{"formula": "WO3", "sg": "P-42_1m", "case": "valence-band holes", "xc": "HSE06 with spin–orbit coupling", "S at carrier concentration 1e+18 cm⁻³ and T = 900 K [μV/K]": 793, "S at carrier concentration 1e+19 cm⁻³ and T = 900 K [μV/K]": 594, "S at carrier concentration 1e+20 cm⁻³ and T = 900 K [μV/K]": 397, "S at carrier concentration 1e+21 cm⁻³ and T = 900 K [μV/K]": 210}
{"formula": "YHfF7", "sg": "P21", "case": "electrons", "xc": "HSE06 with spin–orbit coupling", "(S²σ/τ)_max at T = 300 K [×10¹⁰ W/(m K² s)]": 7.9, "(S²σ/τ)_max at T = 600 K [×10¹⁰ W/(m K² s)]": 14, "(S²σ/τ)_max at T = 900 K [×10¹⁰ W/(m K² s)]": 15}
{"formula": "Y2Ir2Cu", "sg": "Immm", "xc": "r2SCAN", "Drude plasma energy ħΩ_p [eV]": 3.92, "vF,rms [×10⁵ m/s]": 4.50, "ρ0λ product [×10⁻¹⁶ Ω m²]": 16.0, "plasma frequency along the direction where it is lowest [eV]": 3.74, "highest plasma frequency ωp in any direction [eV]": 4.15, "figure of merit ρλ along the optimal transport axis [×10⁻¹⁶ Ω m²]": 14.5}
{"formula": "CoSbS3", "sg": "Pnma", "xc": "r2SCAN", "one-dimensional rms displacement of Co atoms at 0 K [Å]": 0.039, "one-dimensional rms displacement of Sb atoms at 0 K [Å]": 0.043, "one-dimensional rms displacement of S atoms at 0 K [Å]": 0.049}
{"formula": "Ba4Ag2Ga", "sg": "R-3m", "xc": "r2SCAN", "5d-projected local density of states at the Fermi level per eV per barium atom": 0.58, "4d-projected local density of states at the Fermi level per eV per silver atom": 0.029, "4s-projected local density of states at the Fermi level per eV per gallium atom": 0.017, "4p-projected local density of states at the Fermi level per eV per gallium atom": 1.34}
{"formula": "Na2Sc2TiSe6", "sg": "C2/m", "xc": "HSE06", "calculated energy band gap [eV]": 1.33}
{"formula": "ZrIrNiSi2", "sg": "I-4m2", "case": "on the lattice of ZrCoNiSi2", "xc": "r2SCAN", "lowest optical phonon frequency at Γ (imaginary shown as negative) [cm^-1]": 153.5}
{"formula": "HfCuGe", "sg": "Pnma", "xc": "r2SCAN", "ΔEf [eV/atom]": -0.53}